Computed values

Task: estimate the DFT (PBE) result for trigonal Mg₂SSe [P3m1, No. 156].
Answer: unit-cell volume 99.61 Å³, number of atoms in the cell 4 and volume per atom 24.90 Å³

Task: estimate the r2SCAN+U result for Ba5SrFe4O12 [Cmmm].
Answer: unit cell volume 672.8 Å³, number of atoms in the cell 44 and volume per atom 15.29 Å³

Task: estimate the DFT (PBEsol) result for Ba2SrIn3Si3H3 [R3].
Answer: unit cell volume (hexagonal axes) 784.6 Å³, number of formula units Z 3 and volume per atom 21.80 Å³

Task: estimate the r2SCAN+U+rVV10 result for triclinic Na₂Cu(SO₄)₂ [P1̄, No. 2].
Answer: volume of the conventional unit cell 164.7 Å³ and number of atoms in the cell 13

Task: estimate the DFT (PBEsol) result for MoCrBi4 [C2].
Answer: cell volume V 303.5 Å³ and number of formula units Z 2

Task: estimate the HISS result for tetragonal HfGeSe₄ [I4₁/a, No. 88].
Answer: unit cell volume 535.5 Å³ and number of formula units Z 4

Task: estimate the r2SCAN meta-GGA result for rhombohedral Sc₂MnMoO₆ [R3, No. 146].
Answer: conventional cell volume (hexagonal axes) 347.4 Å³ and number of atoms in the cell 30

Task: estimate the SevenNet-0 (machine-learned potential) result for tetragonal Cs₄Rb₄Te₃Se [I4mm, No. 107].
Answer: unit cell volume 1304 Å³ and number of formula units Z 2

Q: What does r2SCAN meta-GGA give for monoclinic NH₄Cu₂Mg₂Br₇ [Pc, No. 7]?
A: The unit-cell volume (Z = 2) is 712.0 Å³.

Task: estimate the MACE-MPA-0 (machine-learned potential) result for cubic CsNaMnF₆ [F4̄3m, No. 216].
Answer: unit cell volume (36 atoms) 665.7 Å³

Q: What does DFT-LDA give for MgCd2Zn3O6 [R3]?
A: The conventional cell volume (hexagonal axes, Z = 3) is 462.5 Å³.

Task: estimate the r2SCAN meta-GGA result for monoclinic Ag₄Ge₂TeS₅ [Cm, No. 8].
Answer: volume of the conventional unit cell (24 atoms) 570.2 Å³

Q: What does DFT-LDA give for orthorhombic VPtNi [Imm2, No. 44]?
A: The volume of the unit cell is 74.13 Å³, the number of formula units Z is 2 and the volume per atom is 12.36 Å³.

Task: estimate the DFT (PBEsol) result for orthorhombic SnGe₂Si₅ [Pmm2, No. 25].
Answer: unit cell volume 178.0 Å³, number of formula units Z 1 and volume per atom 22.25 Å³

Task: estimate the r2SCAN meta-GGA result for tetragonal NbCrPt₆ [P4/mmm, No. 123].
Answer: volume of the conventional unit cell 123.1 Å³, number of atoms in the cell 8 and volume per atom 15.39 Å³

Task: estimate the MACE-MPA-0 (machine-learned potential) result for layered perovskite Sr₂MoO₄ [I4/mmm, No. 139].
Answer: cell volume (Z = 2) 207.0 Å³ and volume per atom 14.79 Å³

Task: estimate the r2SCAN meta-GGA result for tetragonal Li₄IrO₄ [I4/m, No. 87] (remark: not the ground state).
Answer: unit cell volume 187.4 Å³ and number of formula units Z 2

Task: estimate the PET-OMat-S (machine-learned potential) result for orthorhombic ZrMnGa₂ [Cmmm, No. 65].
Answer: cell volume V 269.5 Å³ and number of formula units Z 4

Q: What does PET-OMAD-S (machine-learned potential) give for monoclinic ZnPbSn₂S₂Se₂ [P2/m, No. 10]?
A: The volume of the conventional unit cell (8 atoms) is 189.3 Å³.

Q: What does r2SCAN meta-GGA give for orthorhombic InNa₃Se₂ [Pmmm, No. 47]?
A: The conventional cell volume is 188.8 Å³ and the number of atoms in the cell is 6.

Q: What does MACE-MPA-0 (machine-learned potential) give for Sr2SbNbO6 [Pmm2] (remark: doubtful: it relaxed to a cell whose proportions differ from the given one's by over 8%)?
A: The volume of the conventional unit cell (10 atoms) is 166.4 Å³.

Q: What does SevenNet-0 (machine-learned potential) give for orthorhombic La₂Pt₂GaAs [Imm2, No. 44]?
A: The cell volume V (12 atoms) is 277.3 Å³.

Task: estimate the DFT (PBE) result for tetragonal Sc₃GaN₄ [I4/mmm, No. 139].
Answer: unit cell volume 178.3 Å³, number of atoms in the cell 16 and volume per atom 11.14 Å³

Q: What does HSE06 hybrid DFT give for monoclinic GeP (remark: it relaxed far from the starting structure)?
A: The volume of the unit cell (24 atoms) is 588.5 Å³ and the volume per atom is 24.52 Å³.

Task: estimate the r2SCAN meta-GGA result for cubic Ba₁₂Ag₆Ga [Im3̄, No. 204].
Answer: conventional cell volume 1588 Å³ and number of atoms in the cell 38

Task: estimate the DFT (PBE) result for hexagonal TaWAl [P6̄m2, No. 187].
Answer: volume of the conventional unit cell 51.04 Å³ and number of atoms in the cell 3

Task: estimate the r2SCAN meta-GGA result for HfCo2BGe [I4mm].
Answer: cell volume V 120.2 Å³ and number of atoms in the cell 10

Task: estimate the r2SCAN meta-GGA result for monoclinic Na₂Zn₆O₇ [C2/m, No. 12].
Answer: unit cell volume 366.6 Å³ and number of atoms in the cell 30

Task: estimate the PET-OMat-S (machine-learned potential) result for cubic Cs₃Ba [Fm3̄m, No. 225].
Answer: conventional cell volume 1561 Å³ and number of atoms in the cell 16

Q: What does DFT (PBEsol) give for L12 Fe₃Ni [Pm3̄m, No. 221]?
A: The volume of the unit cell is 42.18 Å³, the number of atoms in the cell is 4 and the volume per atom is 10.54 Å³.

Task: estimate the r2SCAN meta-GGA result for NaCaPt6Cu2B2 [P6/mmm].
Answer: volume of the unit cell (Z = 1) 186.0 Å³

Task: estimate the LDA+U result for tetragonal Pb₂SnTiO₆ [P4mm, No. 99].
Answer: unit cell volume 128.9 Å³ and number of atoms in the cell 10